Computed values

Calculations on the N 1s core level of tetragonal La3Si6N11 (space group P4bm, tetragonal) with HSE06 yield a BE relative to the VBM of 394.61 eV.
Calculations on the Ta 4f7/2 core level of M'-TaLuO4 with HSE06 yield a BE relative to the VBM of 22.56 eV.
With r2SCAN, we obtain for the O 1s core level of tetragonal La2O2Te (space group I4/mmm, tetragonal) (reference: IrO2, in space group 136) a BE relative to the VBM of 528.98 eV, a core-level ΔEb of -1.02 eV, an initial-state term of the binding energy shift ΔEB of -2.12 eV and a screening contribution to the core-level shift of 1.10 eV.
With r2SCAN, we obtain for the Rb 3d core level of monoclinic RbMnC3N3 (space group P21/c, monoclinic) (reference: rubidium, in space group 229) a BE relative to the VBM of 110.94 eV, a core-level ΔEb of -1.06 eV, an initial-state term of the binding energy shift ΔEB of -2.60 eV and a screening contribution to the core-level shift of 1.54 eV.
Calculations on the Bi 4f7/2 core level of cubic BiGa8As7 (space group F-43m, cubic) with HSE06 yield a BE relative to the VBM of 154.97 eV.
Calculations on the Sr 3d5/2 core level of hexagonal NiSrO3 (space group P63/mmc, hexagonal) with r2SCAN+U yield a BE relative to the VBM of 131.95 eV.
With HSE06, we obtain for the Al 2p3/2 core level of monoclinic ordered Ga0.125Al0.875N (space group Cm, monoclinic) a BE relative to the VBM of 70.88 eV.
Calculations on the Ga 2p core level of GaAlO3 (space group R32) (reference: gallium, in space group 64) with r2SCAN yield a BE relative to the VBM of 1115.28 eV, a core-level ΔEb of -1.12 eV, an initial-state term of the binding energy shift ΔEB of -3.44 eV and a screening contribution to the core-level shift of 2.32 eV.
With r2SCAN, we obtain for the Ta 4f core level of weberite-type La3TaO7 (space group Cmcm) (reference: tantalum, in space group 229) a BE relative to the VBM of 23.49 eV, a core-level ΔEb of 1.89 eV, an initial-state term of the binding energy shift ΔEB of 0.07 eV and a screening contribution to the core-level shift of 1.82 eV.
Calculations on the Te 3d core level of tetragonal Ga2Te5 (space group I4/m, tetragonal) (reference: NiTe2, in space group 164) with r2SCAN yield a BE relative to the VBM of 572.30 eV, a core-level ΔEb of -0.32 eV, an initial-state term of the binding energy shift ΔEB of -0.93 eV and a screening contribution to the core-level shift of 0.61 eV.
Calculations on the O 1s core level of zavaritskite (BiOF) (space group P4/nmm, tetragonal) (reference: IrO2, in space group 136) with r2SCAN yield a BE relative to the VBM of 527.95 eV, a core-level ΔEb of -2.05 eV, an initial-state term of the binding energy shift ΔEB of -3.06 eV and a screening contribution to the core-level shift of 1.01 eV.
Calculations on the Ga 2p core level of rhombohedral ordered Ga0.5Al0.5P (space group R3m, rhombohedral) (reference: gallium, in space group 64) with r2SCAN yield a BE relative to the VBM of 1116.30 eV, a core-level ΔEb of -0.10 eV, an initial-state term of the binding energy shift ΔEB of -0.81 eV and a screening contribution to the core-level shift of 0.71 eV.
Calculations on the Al 2p core level of monoclinic ordered In0.125Al0.875N (space group Cm, monoclinic) (reference: aluminium, in space group 225) with r2SCAN yield a BE relative to the VBM of 71.55 eV, a core-level ΔEb of -1.15 eV, an initial-state term of the binding energy shift ΔEB of -2.96 eV and a screening contribution to the core-level shift of 1.80 eV.
Calculations on the Sr 3d5/2 core level of orthorhombic ZnSrO2 (space group Pnma, orthorhombic) with HSE06 yield a BE relative to the VBM of 129.70 eV.
Calculations on the O 1s core level of monoclinic wolframite-type WCuO4 with HSE06 yield a BE relative to the VBM of 526.95 eV.
Calculations on the O 1s core level of FePO4 (space group Cmcm) with r2SCAN+U yield a BE relative to the VBM of 529.07 eV.